Simulation summary

Calculations on the (01-12) surface of Ba2LaFe3O9 (space group P-3m1) (ending in half a plane of O over BaFeO and 2 O and, on the other side, ending in half a plane of O over LaFeO) with r²SCAN yield a mean tensile surface stress averaged over directions of 0.7 N/m.